derived from G0W0 from r2SCAN gives ScAs2P3 [P21/m] (gap: G0W0, wavelength: 1064, thickness: 500) a computed E_g (G0W0) of 0.51 eV. G0W0 from r2SCAN predicts that MgSeO3 [R-3, no. 148] has a computed E_g (G0W0) of 6.82 eV.